First-principles data

[r2SCAN meta-GGA] In2Ga5As5Sb2 (space group R3m, rhombohedral): enthalpy of formation = -0.34 eV per atom